Calculated properties

monoclinic Li$_{3}$Mn$_{2}$(PO$_{4}$)$_{3}$ (space group P2$_{1}$/c)
functional: r2SCAN+U
density ρ: 3.12 g/cc
signed distance to the hull of all other phases (positive above): 16 meV atom⁻¹

monoclinic Lu$_{2}$CuPS$_{2}$ (space group C2/m)
functional: DFT-HSE06
calculated E$_{gap}$: 0.44 eV

Janus SnSSe (space group P3m1), sheet, 2 layers
functional: DFT (LDA)
cleavage energy E$_{cl}$: 0.20 J/m²

2H-WSSe (space group P6$_{3}$mc), sheet, N = 4 layers
functional: PET-OMat-S+D3(BJ) (machine-learned potential)
cleavage energy E$_{cl}$: 0.59 J/m²

cubic double perovskite Ba$_{2}$CaMoO$_{6}$
functional: DFT-r2SCAN
density ρ: 5.70 g/cc
crystal binding energy relative to isolated atoms: 5.83 eV atom⁻¹

monoclinic Y$_{2}$Mo$_{3}$Sn$_{4}$ (space group P2$_{1}$/c)
functional: DFT-r2SCAN
spectral width of the hyperbolic region: 0.00 eV
CIE 1976 a,b chroma: 2
perceptual lightness L*: 75
redness (a*): -1
b* color value (+ yellow, − blue): 2
minimum plasma energy over polarizations: 1.35 eV

TiMo2 (space group I4/mmm)
functional: PBEsol with the coupling to phonons
Sommerfeld constant γ: 6.41 mJ/(mol K²)

GeSi3 (space group P-4m2), +1.5% shear strain between [110] and [001]
functional: PET-MAD-S 1.6 (machine-learned potential)
average lattice thermal conductivity at 300 K: 84.54 W m⁻¹ K⁻¹
in-plane (⊥ c) lattice thermal conductivity at 300 K: 90.20 W m⁻¹ K⁻¹
c-axis κ$_{lat}$ at 300 K: 73.22 W m⁻¹ K⁻¹
average lattice thermal conductivity of the isotopically pure crystal at 300 K: 94.39 W m⁻¹ K⁻¹
measured: Si0.75Ge0.25 (alloy, amorphous): thermal conductivity 0.76 W/(m K) (298 K, sputtered film, out-of-plane), thermal conductivity 0.76 W/(m K) (298 K, cross-plane, sputtered film)